Calculated properties

| Formula | Symmetry | Theory | Cell volume (Z = 1) [Å³] |
|---|---|---|---|
| Mg5ZnO6 | P31m | GGA-PBEsol | 142.3 |